First-principles data

At the DFT-PBEsol level, CoZn23Cd8Te32 (P-42m) shows a magnetic moment per formula unit of 0.00 μB.